Compound & Functional & Result \\
\hline
TiAl$_3$ (112)/SnNb$_2$O$_6$ (100) junction & r2SCAN+rVV10 & shortest distance across 2.68 Å; interface dipole 0.20 eV \\
Zr$_9$S$_2$ (101)/MgSb$_2$O$_6$ (101) junction & r2SCAN+rVV10 & shortest distance across 1.98 Å; interface dipole -1.45 eV \\
LaS (100)/ZrOS (100) junction & r2SCAN+rVV10 & shortest distance across 2.42 Å; interface dipole -2.08 eV \\
Fe$_3$Al$_2$Si$_4$ (010)/InGaSb$_2$ (112) [zincblende (110)] junction & r2SCAN+rVV10 & shortest distance across 2.34 Å; interface dipole -0.122 eV \\
WSi$_2$ (001)/Sr$_3$BiN (100) junction & r2SCAN+rVV10 & shortest distance across 1.65 Å; interface dipole 2.40 eV \\
Al (100)/CoCr$_2$O$_4$ (110) junction & r2SCAN+rVV10 & shortest distance across 1.77 Å; interface dipole -0.01 eV \\
PbBi$_2$S$_4$ (001)/Ge (100) junction & r2SCAN+rVV10 & shortest distance across 2.32 Å; interface dipole -0.0186 eV \\
Si$_2$N$_2$O (100)/InN (10$\bar{1}$0) junction & r2SCAN+rVV10 & shortest distance across 1.70 Å \\
Mo$_3$B$_2$ (201)/TiS$_3$ (001) junction & r2SCAN+rVV10 & shortest distance across 1.80 Å; interface dipole -0.09 eV \\
Cu$_6$Sn$_5$ (001)/Y$_2$SiO$_5$ (20$\bar{1}$) junction & r2SCAN+rVV10 & shortest distance across 1.94 Å; interface dipole 0.858 eV \\
Fm-3m Au(111) on P63/mmc WS2(0001) & r2SCAN+rVV10 & shortest distance across 2.98 Å; interface dipole 0.630 eV \\
P4/nmm HfSiS(001) on P-6m2 InSe(0001) & r2SCAN+rVV10 & shortest distance across 3.57 Å; interface dipole 0.02 eV \\
WP$_2$ (010)/MgSe$_2$ (100) junction & r2SCAN+rVV10 & shortest distance across 2.34 Å; interface dipole 0.01 eV \\
MgAg (100)/CdF$_2$ (111) junction, fit 3 & r2SCAN+rVV10 & shortest distance across 1.93 Å; interface dipole -1.07 eV \\
SmRh (110)/AlAs (110) junction & r2SCAN+rVV10 & shortest distance across 2.38 Å; interface dipole -0.95 eV \\
BaNbO$_3$ (110)/CuAlSe$_2$ (101) junction & r2SCAN+rVV10 & shortest distance across 1.76 Å; interface dipole -1.52 eV \\
Pm-3n V3Ge(110) on Pnma CaH2(100) & r2SCAN+rVV10 & shortest distance across 1.79 Å; interface dipole 1.07 eV \\
RuAl (110)/c-BN (110) junction & r2SCAN+rVV10 & shortest distance across 2.11 Å; interface dipole -0.64 eV \\
LuIr$_2$ (111)/CdTe (110) junction & r2SCAN+rVV10 & shortest distance across 2.54 Å; interface dipole -0.07 eV \\
PtAl (111)/CaO$_2$H$_2$ (0001) junction & r2SCAN+rVV10 & shortest distance across 1.83 Å; interface dipole 3.00 eV \\
Ag (111)/GaAs (111)B junction, fit 3 & r2SCAN+rVV10 & shortest distance across 2.50 Å; interface dipole 0.0253 eV \\
Ag$_2$F (10$\bar{1}$0)/ZrSiO$_4$ (110) junction & r2SCAN+rVV10 & shortest distance across 2.05 Å; interface dipole -0.87 eV \\
Cmcm ZrSi(010) on P63/mmc BaAgP(0001) & r2SCAN+rVV10 & shortest distance across 3.46 Å; interface dipole 2.74 eV \\
Nb$_2$B$_3$ (010)/CrGeTe$_3$ (0001) junction & r2SCAN+rVV10 & shortest distance across 2.78 Å; interface dipole -0.51 eV \\
FePt (101)/Si$_2$N$_2$O (110) junction & r2SCAN+rVV10 & shortest distance across 1.95 Å; interface dipole -0.478 eV \\
P63/mmc Ru(0001) on P213 RuSi(110) & r2SCAN+rVV10 & shortest distance across 2.30 Å; interface dipole -0.08 eV \\
MoSi$_2$ (001)/RbBr (100) junction & r2SCAN+rVV10 & shortest distance across 2.96 Å; interface dipole 1.01 eV \\
NiSi (011)/Cu$_2$HgSiS$_4$ (010) junction, fit 2 & r2SCAN+rVV10 & shortest distance across 2.26 Å; interface dipole 0.169 eV \\
Ti$_2$GaN (0001)/CuGaSe$_2$ (110) junction & r2SCAN+rVV10 & shortest distance across 2.50 Å; interface dipole 0.65 eV \\
Cu$_2$SnTe$_3$ (010)/Ca$_2$Ta$_2$O$_7$ (110) junction & r2SCAN+rVV10 & shortest distance across 1.98 Å; interface dipole 0.19 eV \\
Y$_3$Ge$_4$ (001)/ZnGeN$_2$ (010) junction & r2SCAN+rVV10 & shortest distance across 1.92 Å; interface dipole -0.956 eV \\
Fm-3m TiC(100) on I-42d SiO2(001) & r2SCAN+rVV10 & shortest distance across 1.88 Å; interface dipole -5.12 eV \\